We ran DFT (r2SCAN) on AgMnLaGe2 in I-4m2 (remark: metallic, and in good metals electrons carry most of the heat) and found that its bulk modulus divided by modulus of rigidity is 1.67, its longitudinal elastic wave velocity (vl) is 4.60 km s⁻¹, its transverse wave speed cT is 2.65 km s⁻¹, its Debye sound velocity vD is 2.94 km s⁻¹, its TD is 321 K and its κL,min is 0.74 W/m·K.

We ran DFT (r2SCAN) on PtRuZr2Sb2 in I-42d and found that its bulk modulus divided by modulus of rigidity is 2.19, its longitudinal elastic wave velocity (vl) is 5.05 km s⁻¹, its transverse wave speed cT is 2.69 km s⁻¹, its Debye sound velocity vD is 3.01 km s⁻¹, its TD is 324 K and its κL,min is 0.76 W/m·K.